r2SCAN + SOC gives InNa₅O₄ in Pmmn, #59 a r2SCAN E_g w/ SOC of 2.34 eV.